{"compound": "chalcopyrite ZnSiP2", "system": "Tm_Zn", "method": "r2SCAN with HSE06 band edges", "remark": "further charges may be stable", "N_unpaired (excluding 4f, q = +1)": 0.00, "N_unpaired (excluding 4f, q = 0)": 1}
{"compound": "Dy2ZnS4", "space_group": "Pnma", "system": "Zr on Dy's site, site 4a at 0 0 0", "method": "r2SCAN with HSE06 band edges", "N_unpaired (excluding 4f, q = +1)": 0.00, "N_unpaired (excluding 4f, q = 0)": 1, "N_unpaired (excluding 4f, q = -1)": 2}
{"compound": "orthorhombic Ca2SiS4", "space_group": "Pnma", "system": "Pm_Ca, site 4c at 0.23 0.25 0.48", "method": "r2SCAN with HSE06 band edges", "remark": "further charges may be stable", "N_unpaired (excluding 4f, q = +1)": 0.00, "N_unpaired (excluding 4f, q = 0)": 1}
{"compound": "triclinic NdMoO4Br", "space_group": "P-1", "system": "Zr_Nd, site 2i at 0.1 0.36 0.23", "method": "r2SCAN with HSE06 band edges", "remark": "further charges may be stable", "N_unpaired (excluding 4f, q = +1)": 0.00, "N_unpaired (excluding 4f, q = 0)": 1}